DFT-PBE predicts that wurtzite magnesium telluride has a volume of the unit cell (Z = 2) of 137.8 Å³.

MACE-MPA-0 (machine-learned potential) predicts that Ca2Cu3O5 (Cmmm) has a unit cell volume (Z = 2) of 242.7 Å³.

DFT-r2SCAN gives FeAlB (Pmma) a volume of the unit cell of 174.6 Å³ and a number of atoms in the cell of 18.

DFT-r2SCAN gives cobalt(II) aluminate (Fd-3m) (remark: not the ground state) a unit cell volume of 530.2 Å³, a number of formula units Z of 8 and a volume per atom of 9.468 Å³.